{"formula": "tetragonal Ta₃NbMo₂", "sg": "#139", "case": "I4/mmm order with 67% unlike pairs", "xc": "optB88-vdW", "remark": "doubtful: it includes the strain energy of another functional's geometry", "E − E(P4/mmm ordering) [meV atom⁻¹]": 10.81}